YPd<sub>3</sub>B<sub>2</sub> (P6/mmm, hexagonal) by DFT-PBE → unit cell volume 84.18 Å³, number of atoms in the cell 6
NiCuAl (Cmcm, orthorhombic) by AM05 → cell volume 139.6 Å³, number of atoms in the cell 12
TaW<sub>6</sub>Ti (P4/mmm, tetragonal) by PET-OMat-S (machine-learned potential) → volume of the conventional unit cell (8 atoms) 130.4 Å³, volume per atom 16.30 Å³
Pd3Te3Se (Cm) by DFT-PBEsol → cell volume V 304.7 Å³, number of formula units Z 2
TiVC<sub>2</sub> (R-3m, rhombohedral) by DFT (LDA) → unit cell volume (hexagonal axes, Z = 3) 109.1 Å³
YNiAu<sub>4</sub> (F-43m, cubic) by DFT-PBEsol → unit-cell volume (24 atoms) 439.9 Å³
LaNiGe<sub>2</sub> (Cmcm, orthorhombic) by DFT-r2SCAN → volume of the conventional unit cell 309.3 Å³, number of atoms in the cell 16
Nb3Bi2 (I4/mmm) by DFT-r2SCAN → unit-cell volume 241.1 Å³, number of formula units Z 2, volume per atom 24.11 Å³
HgTl (Pm-3m) by DFT-r2SCAN → cell volume 56.36 Å³, number of atoms in the cell 2
Ti<sub>3</sub>Pd<sub>5</sub> (P4/mmm, tetragonal) by r2SCAN+D3(BJ) → unit-cell volume 120.6 Å³, number of atoms in the cell 8, volume per atom 15.07 Å³
9R metallic lithium (R-3m, rhombohedral) by r2SCAN-L → volume of the conventional unit cell (hexagonal axes) 175.7 Å³, number of atoms in the cell 9
SrGe(BO<sub>3</sub>)<sub>2</sub> (R-3, rhombohedral) by r2SCAN+rVV10 → unit-cell volume (hexagonal axes, 30 atoms) 321.3 Å³
NaCu<sub>2</sub>InI<sub>6</sub> (Cm, monoclinic) by DFT-r2SCAN → volume of the unit cell 675.0 Å³, number of atoms in the cell 20
Sr<sub>2</sub>Ag<sub>16</sub>In (R3m, rhombohedral) by DFT-r2SCAN → volume of the unit cell (hexagonal axes, 57 atoms) 1156 Å³
Er<sub>2</sub>Fe<sub>17</sub>C<sub>3</sub> (R-3m, rhombohedral) by DFT-PBE → cell volume (hexagonal axes, 66 atoms) 796.0 Å³
Sc<sub>2</sub>NbSi<sub>2</sub> (P4/mbm, tetragonal) by DFT-HSE06 → unit cell volume (10 atoms) 179.0 Å³
Sr<sub>4</sub>Sc<sub>2</sub>O<sub>6</sub>Te (I4/mmm, tetragonal) by r2SCAN+rVV10 → cell volume V 449.0 Å³, number of atoms in the cell 26
GeSbF<sub>5</sub> (P1, triclinic) by r2SCAN+rVV10 → unit cell volume 211.0 Å³, number of formula units Z 2
RuCuGe24Si32P6 (P1) by DFT-r2SCAN → volume of the conventional unit cell 1324 Å³, number of atoms in the cell 64, volume per atom 20.68 Å³
beta-divanadium nitride by DFT-PBE → unit cell volume (Z = 3) 94.32 Å³, volume per atom 10.48 Å³
A15 Mo3Pt (Pm-3n) by AM05 → volume of the conventional unit cell (8 atoms) 121.5 Å³, volume per atom 15.19 Å³
cubic CsGeBr3 (Pm-3m) by PET-MAD-S 1.6 (machine-learned potential) → unit cell volume 170.2 Å³, number of atoms in the cell 5
Li<sub>2</sub>MgPd<sub>3</sub>In<sub>2</sub> (R3m, rhombohedral) by r2SCAN+rVV10 → unit-cell volume (hexagonal axes) 778.1 Å³, number of atoms in the cell 48
iron palladium (Pm-3m, cubic) by DFT-PBE (remark: not the ground state) → conventional cell volume (Z = 1) 28.34 Å³, volume per atom 14.17 Å³